Calculated properties

Calculations on a Ta–La defect pair (Ta$_\text{Hf}$–La$_\text{Zr}$) in ordered Hf$_{0.5}$Zr$_{0.5}$O$_2$ (Pc) (alloy in an ordered configuration) with hybrid DFT (HSE06) yield a M$_{tot}$ (q = +1) of 1 μB, a M$_{tot}$ (q = 0) of 0 μB and a M$_{tot}$ (q = -1) of 1 μB.

Calculations on the O vacancy (V$_\text{O}$) in F$_4$MoO$_2$Rb$_2$ (Ama2) with r2SCAN with HSE06 band edges (remark: further charges may be stable) yield a zero-phonon line for electron capture in charge state +2 of 3.59 eV, a lattice relaxation energy for electron capture by the +2 charge state of 1.38 eV, an average vibrational quantum for electron capture by a centre of charge +2 of 61 meV, a lower-bound estimate of the Huang–Rhys parameter S for electron trapping in charge state +2 of 22.8, a classical barrier for electron capture by multiphonon emission at a center of charge +2 of 0.88 eV and a PL peak position for radiative electron capture by the +2 charge state of 2.21 eV.

With DFT (r2SCAN), we obtain for C$_3$Cr$_4$Ge$_3$Ta$_2$ (C2/c) a Ta-site V$_{zz}$ of -5.86 ×10²¹ V/m², an EFG asymmetry parameter η at the Ta site of 0.17, a magnitude of e²qQ/h at the Ta site of 449 MHz and a highest NQR transition frequency for Ta of 95.9 MHz.

With r2SCAN+rVV10, we obtain for the (100) surface of P2Cl4 (P-1) a surface energy of 0.10 J/m^2.

With DFT (r2SCAN), we obtain for half-Heusler BiPtSc a shear modulus of elasticity of 48 GPa and an elastic modulus (E) of 126 GPa.

With DFT (r2SCAN), we obtain for La$_2$Zr$_3$Si$_4$ (lanthanum zirconium silicide) (P2$_1$/c) a number of electrons in occupied 5d states per La atom of 2.4, a DOS-weighted average of E − E$_F$ over occupied La 5d states of -2.12 eV, a number of electrons in occupied 4f states per La atom of 0.2, a DOS-weighted average of E − E$_F$ over occupied La 4f states of -1.53 eV, a number of electrons in occupied 4d states per Zr atom of 3.1 and a DOS-weighted average of E − E$_F$ over occupied Zr 4d states of -1.64 eV.

Calculations on NH4PbCl3 (R3) with DFT (r2SCAN) yield an energy above the hull (EAH) of 24 meV/atom, a cohesion energy of 3.20 eV atom⁻¹, a D$_{calc}$ of 3.13 g/cm3 and a DFT+SOC formation energy of -0.850 eV atom⁻¹.

With DFT (r2SCAN), we obtain for β-lutetium disilicate a conduction-band Fröhlich electron–phonon coupling constant of 2.06, a polaron binding energy E$_{pol}$ (electron) of 150 meV, a polaron-renormalized electron effective mass of 0.72 m_e, a hole Fröhlich coupling constant of 5.84 and an average LO phonon energy of 71 meV.